DFT results

Within r2SCAN+U+rVV10, Cr1 F8 In2 Ti1 (space group P-1, No. 2) is found to have a heat capacity at 50 K and constant volume of 72 J/(mol K), a heat capacity at 100 K and constant volume of 144 J/(mol K), a heat capacity at 200 K and constant volume of 223 J/(mol K), a heat capacity at 298 K and constant volume of 257 J/(mol K), a heat capacity at 600 K and constant volume of 287 J/(mol K) and a heat capacity at 1000 K and constant volume of 295 J/(mol K).

Within DFT (r2SCAN), Nd4 O4 Se3 (space group Amm2, No. 38) is found to have a heat capacity at 50 K and constant volume of 70 J/(mol K), a heat capacity at 100 K and constant volume of 143 J/(mol K), a heat capacity at 200 K and constant volume of 213 J/(mol K), a heat capacity at 298 K and constant volume of 241 J/(mol K), a heat capacity at 600 K and constant volume of 265 J/(mol K) and a heat capacity at 1000 K and constant volume of 271 J/(mol K).

Ca2 Ge3 Pt1 (space group P6/mmm, No. 191) was studied in DFT (r2SCAN), where its heat capacity at 50 K and constant volume equals 52.2 J/(mol K), its heat capacity at 100 K and constant volume equals 102.6 J/(mol K), its heat capacity at 200 K and constant volume equals 134.4 J/(mol K), its heat capacity at 298 K and constant volume equals 142.2 J/(mol K), its heat capacity at 600 K and constant volume equals 147.6 J/(mol K) and its heat capacity at 1000 K and constant volume equals 148.8 J/(mol K).

Within DFT (r2SCAN), MgF2 (space group I41/amd) is found to have a heat capacity at 50 K and constant volume of 6.6 J/(mol K), a heat capacity at 100 K and constant volume of 22.8 J/(mol K), a heat capacity at 200 K and constant volume of 48.3 J/(mol K), a heat capacity at 298 K and constant volume of 60.0 J/(mol K), a heat capacity at 600 K and constant volume of 70.5 J/(mol K) and a heat capacity at 1000 K and constant volume of 73.2 J/(mol K). In experiments on MgF2 (P42/mnm), the heat capacity is 61.6 J/(mol K) (298 K).

Within DFT (r2SCAN), MgGa2SiN4 (space group I-42m) is found to have a heat capacity at 50 K and constant volume of 9.6 J/(mol K), a heat capacity at 100 K and constant volume of 38.4 J/(mol K), a heat capacity at 200 K and constant volume of 92.0 J/(mol K), a heat capacity at 298 K and constant volume of 129.6 J/(mol K), a heat capacity at 600 K and constant volume of 176.0 J/(mol K) and a heat capacity at 1000 K and constant volume of 190.4 J/(mol K).

Within DFT (r2SCAN), Ruddlesden-Popper SrLa2Al2O7 (space group I4/mmm) is found to have a heat capacity at 50 K and constant volume of 32 J/(mol K), a heat capacity at 100 K and constant volume of 95 J/(mol K), a heat capacity at 200 K and constant volume of 186 J/(mol K), a heat capacity at 298 K and constant volume of 233 J/(mol K), a heat capacity at 600 K and constant volume of 278 J/(mol K) and a heat capacity at 1000 K and constant volume of 292 J/(mol K).

Within r2SCAN+rVV10, stannite Ag2ZnSnTe4 is found to have a heat capacity at 50 K and constant volume of 102.4 J/(mol K), a heat capacity at 100 K and constant volume of 160.0 J/(mol K), a heat capacity at 200 K and constant volume of 188.0 J/(mol K), a heat capacity at 298 K and constant volume of 194.4 J/(mol K), a heat capacity at 600 K and constant volume of 198.4 J/(mol K) and a heat capacity at 1000 K and constant volume of 199.2 J/(mol K).

Within r2SCAN+U, Cu1 Fe1 La2 O6 (space group R-3, No. 148) is found to have a heat capacity at 50 K and constant volume of 36 J/(mol K), a heat capacity at 100 K and constant volume of 92 J/(mol K), a heat capacity at 200 K and constant volume of 169 J/(mol K), a heat capacity at 298 K and constant volume of 204 J/(mol K), a heat capacity at 600 K and constant volume of 236 J/(mol K) and a heat capacity at 1000 K and constant volume of 245 J/(mol K).

Within DFT (r2SCAN), langasite-type STGS (Sr3Ga3TaSi2O14) is found to have a heat capacity at 50 K and constant volume of 78 J/(mol K), a heat capacity at 100 K and constant volume of 191 J/(mol K), a heat capacity at 200 K and constant volume of 334 J/(mol K), a heat capacity at 298 K and constant volume of 416 J/(mol K), a heat capacity at 600 K and constant volume of 520 J/(mol K) and a heat capacity at 1000 K and constant volume of 552 J/(mol K).

Within DFT (r2SCAN), F5 K1 Pd2 (space group Pnma, No. 62) is found to have a heat capacity at 50 K and constant volume of 51.2 J/(mol K), a heat capacity at 100 K and constant volume of 101.6 J/(mol K), a heat capacity at 200 K and constant volume of 153.6 J/(mol K), a heat capacity at 298 K and constant volume of 174.4 J/(mol K), a heat capacity at 600 K and constant volume of 192.8 J/(mol K) and a heat capacity at 1000 K and constant volume of 196.8 J/(mol K).

Mn1 O24 P6 Zr4 (space group R-3, No. 148) was studied in r2SCAN+U, where its heat capacity at 50 K and constant volume equals 98 J/(mol K), its heat capacity at 100 K and constant volume equals 245 J/(mol K), its heat capacity at 200 K and constant volume equals 448 J/(mol K), its heat capacity at 298 K and constant volume equals 570 J/(mol K), its heat capacity at 600 K and constant volume equals 752 J/(mol K) and its heat capacity at 1000 K and constant volume equals 822 J/(mol K).

Within DFT (r2SCAN), O13 Te6 Zn1 (space group R-3, No. 148) is found to have a heat capacity at 50 K and constant volume of 88 J/(mol K), a heat capacity at 100 K and constant volume of 196 J/(mol K), a heat capacity at 200 K and constant volume of 328 J/(mol K), a heat capacity at 298 K and constant volume of 396 J/(mol K), a heat capacity at 600 K and constant volume of 466 J/(mol K) and a heat capacity at 1000 K and constant volume of 486 J/(mol K).

Within DFT (r2SCAN), Ba3 Gd1 O9 Ru2 (space group P6_3/mmc, No. 194) is found to have a heat capacity at 50 K and constant volume of 80 J/(mol K), a heat capacity at 100 K and constant volume of 165 J/(mol K), a heat capacity at 200 K and constant volume of 262 J/(mol K), a heat capacity at 298 K and constant volume of 309 J/(mol K), a heat capacity at 600 K and constant volume of 354 J/(mol K) and a heat capacity at 1000 K and constant volume of 366 J/(mol K).

Within r2SCAN+rVV10, copper indium diselenide (CuInSe2) (space group P-4m2, No. 115) is found to have a heat capacity at 50 K and constant volume of 39.2 J/(mol K), a heat capacity at 100 K and constant volume of 70.8 J/(mol K), a heat capacity at 200 K and constant volume of 90.8 J/(mol K), a heat capacity at 298 K and constant volume of 95.6 J/(mol K), a heat capacity at 600 K and constant volume of 98.8 J/(mol K) and a heat capacity at 1000 K and constant volume of 99.2 J/(mol K).

K2TcI6 (space group P21/c) was studied in r2SCAN+rVV10, where its heat capacity at 50 K and constant volume equals 138.6 J/(mol K), its heat capacity at 100 K and constant volume equals 192.6 J/(mol K), its heat capacity at 200 K and constant volume equals 215.1 J/(mol K), its heat capacity at 298 K and constant volume equals 220.5 J/(mol K), its heat capacity at 600 K and constant volume equals 223.2 J/(mol K) and its heat capacity at 1000 K and constant volume equals 224.1 J/(mol K).

Ba2BiMnS5 (space group Cmc21) was studied in r2SCAN+rVV10, where its heat capacity at 50 K and constant volume equals 81.0 J/(mol K), its heat capacity at 100 K and constant volume equals 149.4 J/(mol K), its heat capacity at 200 K and constant volume equals 198.0 J/(mol K), its heat capacity at 298 K and constant volume equals 211.5 J/(mol K), its heat capacity at 600 K and constant volume equals 221.4 J/(mol K) and its heat capacity at 1000 K and constant volume equals 223.2 J/(mol K).

Within r2SCAN+rVV10, Ba1 In2 P2 (space group P6_3/mmc, No. 194) is found to have a heat capacity at 50 K and constant volume of 44.5 J/(mol K), a heat capacity at 100 K and constant volume of 80.5 J/(mol K), a heat capacity at 200 K and constant volume of 109.0 J/(mol K), a heat capacity at 298 K and constant volume of 117.0 J/(mol K), a heat capacity at 600 K and constant volume of 122.5 J/(mol K) and a heat capacity at 1000 K and constant volume of 124.0 J/(mol K).

ferric hypophosphite (Fe(H2PO2)3) (space group R-3, No. 148) was studied in r2SCAN+rVV10, where its heat capacity at 50 K and constant volume equals 35 J/(mol K), its heat capacity at 100 K and constant volume equals 90 J/(mol K), its heat capacity at 200 K and constant volume equals 157 J/(mol K), its heat capacity at 298 K and constant volume equals 202 J/(mol K), its heat capacity at 600 K and constant volume equals 290 J/(mol K) and its heat capacity at 1000 K and constant volume equals 341 J/(mol K).

Within DFT (r2SCAN), Cu3 Se1 Te3 V1 (space group R3m, No. 160) is found to have a heat capacity at 50 K and constant volume of 70.4 J/(mol K), a heat capacity at 100 K and constant volume of 134.4 J/(mol K), a heat capacity at 200 K and constant volume of 177.6 J/(mol K), a heat capacity at 298 K and constant volume of 188.8 J/(mol K), a heat capacity at 600 K and constant volume of 196.8 J/(mol K) and a heat capacity at 1000 K and constant volume of 198.4 J/(mol K).

Within DFT (r2SCAN), ABW-type LiZnAsO4·H2O is found to have a heat capacity at 50 K and constant volume of 34 J/(mol K), a heat capacity at 100 K and constant volume of 73 J/(mol K), a heat capacity at 200 K and constant volume of 129 J/(mol K), a heat capacity at 298 K and constant volume of 163 J/(mol K), a heat capacity at 600 K and constant volume of 207 J/(mol K) and a heat capacity at 1000 K and constant volume of 224 J/(mol K).

Bi2 Hg1 (space group P-3m1, No. 164) was studied in r2SCAN+rVV10, where its heat capacity at 50 K and constant volume equals 57.0 J/(mol K), its heat capacity at 100 K and constant volume equals 69.3 J/(mol K), its heat capacity at 200 K and constant volume equals 73.5 J/(mol K), its heat capacity at 298 K and constant volume equals 74.1 J/(mol K), its heat capacity at 600 K and constant volume equals 74.7 J/(mol K) and its heat capacity at 1000 K and constant volume equals 74.7 J/(mol K).

Within r2SCAN+U, spodiosite-type Ca2CrO4Cl is found to have a heat capacity at 50 K and constant volume of 27.2 J/(mol K), a heat capacity at 100 K and constant volume of 79.2 J/(mol K), a heat capacity at 200 K and constant volume of 133.6 J/(mol K), a heat capacity at 298 K and constant volume of 157.6 J/(mol K), a heat capacity at 600 K and constant volume of 185.6 J/(mol K) and a heat capacity at 1000 K and constant volume of 194.4 J/(mol K).

Within DFT (r2SCAN), Pt6 Si5 (space group P2_1/m, No. 11) is found to have a heat capacity at 50 K and constant volume of 80 J/(mol K), a heat capacity at 100 K and constant volume of 154 J/(mol K), a heat capacity at 200 K and constant volume of 223 J/(mol K), a heat capacity at 298 K and constant volume of 248 J/(mol K), a heat capacity at 600 K and constant volume of 267 J/(mol K) and a heat capacity at 1000 K and constant volume of 272 J/(mol K).

Within r2SCAN+rVV10, Cs2MnTiSe4 (space group Fddd) is found to have a heat capacity at 50 K and constant volume of 102.4 J/(mol K), a heat capacity at 100 K and constant volume of 147.2 J/(mol K), a heat capacity at 200 K and constant volume of 180.0 J/(mol K), a heat capacity at 298 K and constant volume of 189.6 J/(mol K), a heat capacity at 600 K and constant volume of 196.8 J/(mol K) and a heat capacity at 1000 K and constant volume of 198.4 J/(mol K).

Within DFT (r2SCAN), F1 La1 O3 Se1 (space group P2_1/m, No. 11) is found to have a heat capacity at 50 K and constant volume of 38.4 J/(mol K), a heat capacity at 100 K and constant volume of 71.4 J/(mol K), a heat capacity at 200 K and constant volume of 104.4 J/(mol K), a heat capacity at 298 K and constant volume of 121.2 J/(mol K), a heat capacity at 600 K and constant volume of 140.4 J/(mol K) and a heat capacity at 1000 K and constant volume of 145.8 J/(mol K).

C7H7CaNO6 (space group C2/c, No. 15) was studied in r2SCAN+rVV10, where its heat capacity at 50 K and constant volume equals 53 J/(mol K), its heat capacity at 100 K and constant volume equals 110 J/(mol K), its heat capacity at 200 K and constant volume equals 187 J/(mol K), its heat capacity at 298 K and constant volume equals 249 J/(mol K), its heat capacity at 600 K and constant volume equals 372 J/(mol K) and its heat capacity at 1000 K and constant volume equals 447 J/(mol K).

Mg3MoN3 (space group Cmcm) was studied in DFT (r2SCAN), where its heat capacity at 50 K and constant volume equals 11.2 J/(mol K), its heat capacity at 100 K and constant volume equals 46.2 J/(mol K), its heat capacity at 200 K and constant volume equals 105.0 J/(mol K), its heat capacity at 298 K and constant volume equals 133.7 J/(mol K), its heat capacity at 600 K and constant volume equals 161.7 J/(mol K) and its heat capacity at 1000 K and constant volume equals 170.1 J/(mol K).

Within r2SCAN+U, Al2 Ge1 Ni1 O6 (space group R3, No. 146) is found to have a heat capacity at 50 K and constant volume of 8 J/(mol K), a heat capacity at 100 K and constant volume of 41 J/(mol K), a heat capacity at 200 K and constant volume of 119 J/(mol K), a heat capacity at 298 K and constant volume of 169 J/(mol K), a heat capacity at 600 K and constant volume of 224 J/(mol K) and a heat capacity at 1000 K and constant volume of 240 J/(mol K).

Within DFT (r2SCAN), Cd2 Na14 O9 (space group P-3, No. 147) is found to have a heat capacity at 50 K and constant volume of 95 J/(mol K), a heat capacity at 100 K and constant volume of 280 J/(mol K), a heat capacity at 200 K and constant volume of 480 J/(mol K), a heat capacity at 298 K and constant volume of 550 J/(mol K), a heat capacity at 600 K and constant volume of 602 J/(mol K) and a heat capacity at 1000 K and constant volume of 615 J/(mol K).

Within r2SCAN+U, Co1 Mn1 O8 P2 (space group P2_1/m, No. 11) is found to have a heat capacity at 50 K and constant volume of 20 J/(mol K), a heat capacity at 100 K and constant volume of 71 J/(mol K), a heat capacity at 200 K and constant volume of 148 J/(mol K), a heat capacity at 298 K and constant volume of 194 J/(mol K), a heat capacity at 600 K and constant volume of 259 J/(mol K) and a heat capacity at 1000 K and constant volume of 283 J/(mol K).

Within DFT (r2SCAN), Bi4 O7 (space group P-1, No. 2) is found to have a heat capacity at 50 K and constant volume of 66 J/(mol K), a heat capacity at 100 K and constant volume of 129 J/(mol K), a heat capacity at 200 K and constant volume of 199 J/(mol K), a heat capacity at 298 K and constant volume of 232 J/(mol K), a heat capacity at 600 K and constant volume of 262 J/(mol K) and a heat capacity at 1000 K and constant volume of 270 J/(mol K).

MnTe6O13 (space group R-3) was studied in r2SCAN+U, where its heat capacity at 50 K and constant volume equals 88 J/(mol K), its heat capacity at 100 K and constant volume equals 196 J/(mol K), its heat capacity at 200 K and constant volume equals 328 J/(mol K), its heat capacity at 298 K and constant volume equals 396 J/(mol K), its heat capacity at 600 K and constant volume equals 466 J/(mol K) and its heat capacity at 1000 K and constant volume equals 486 J/(mol K).